Calculated properties

Sn₃Co₂Te₃ (space group #148) was studied in r2SCAN shifted to the HSE06 gap, where its theoretical energy difference ΔE (absorption onset minus band gap) equals 0.12 eV, its direct absorption edge (α = 10 μm⁻¹) equals 1.62 eV, its linear absorption coefficient (direct transitions, 589 nm) equals 46 per μm and its ideal solar cell efficiency for a 0.5 μm thick absorber with direct absorption only equals 28.6 %.
TlCu2TcCl8 (space group P-1) was studied in r2SCAN+rVV10 shifted to the HSE06 gap, where its theoretical energy difference ΔE (absorption onset minus band gap) equals 0.01 eV, its direct absorption edge (α = 10 μm⁻¹) equals 1.05 eV, its linear absorption coefficient (direct transitions, 589 nm) equals 2.9 per μm and its ideal solar cell efficiency for a 0.5 μm thick absorber with direct absorption only equals 29.7 %.
YBaBSe₄ (space group #11) was studied in r2SCAN+rVV10 shifted to the HSE06 gap, where its theoretical energy difference ΔE (absorption onset minus band gap) equals 0.94 eV, its direct absorption edge (α = 10 μm⁻¹) equals 3.69 eV, its linear absorption coefficient (direct transitions, 589 nm) equals 0.00 per μm and its ideal solar cell efficiency for a 0.5 μm thick absorber with direct absorption only equals 4.8 %.
Within r2SCAN+rVV10 shifted to the HSE06 gap, Bi₂Sr₂KRb (space group #99) is found to have a theoretical energy difference ΔE (absorption onset minus band gap) of 0.35 eV, a direct absorption edge (α = 10 μm⁻¹) of 2.11 eV, a linear absorption coefficient (direct transitions, 589 nm) of 9.8 per μm and an ideal solar cell efficiency for a 0.5 μm thick absorber with direct absorption only of 22.4 %.
Cr₄MgCu₂S₈ (space group #166) was studied in r2SCAN shifted to the HSE06 gap, where its theoretical energy difference ΔE (absorption onset minus band gap) equals 0.68 eV, its direct absorption edge (α = 10 μm⁻¹) equals 2.20 eV, its linear absorption coefficient (direct transitions, 589 nm) equals 6.6 per μm and its ideal solar cell efficiency for a 0.5 μm thick absorber with direct absorption only equals 14.4 %.
VLaN₃ (space group #1) was studied in r2SCAN shifted to the HSE06 gap, where its theoretical energy difference ΔE (absorption onset minus band gap) equals 0.41 eV, its direct absorption edge (α = 10 μm⁻¹) equals 2.31 eV, its linear absorption coefficient (direct transitions, 589 nm) equals 3.2 per μm and its ideal solar cell efficiency for a 0.5 μm thick absorber with direct absorption only equals 16.7 %.
Within r2SCAN shifted to the HSE06 gap, CuDyEuS₃ (space group #62) (remark: 4f levels left out) is found to have a theoretical energy difference ΔE (absorption onset minus band gap) of 0.00 eV, a direct absorption edge (α = 10 μm⁻¹) of 1.65 eV, a linear absorption coefficient (direct transitions, 589 nm) of 9.9 per μm and an ideal solar cell efficiency for a 0.5 μm thick absorber with direct absorption only of 31.9 %.
Within r2SCAN shifted to the HSE06 gap, LiTl2US4 (space group P2/m) is found to have a theoretical energy difference ΔE (absorption onset minus band gap) of 0.49 eV, a direct absorption edge (α = 10 μm⁻¹) of 2.87 eV, a linear absorption coefficient (direct transitions, 589 nm) of 0.67 per μm and an ideal solar cell efficiency for a 0.5 μm thick absorber with direct absorption only of 17.4 %.